TiTaGe2 [#166] by MACE-MPA-0 (machine-learned potential) -> cell volume V (hexagonal axes) 207.7 Å³, number of formula units Z 3, volume per atom 17.30 Å³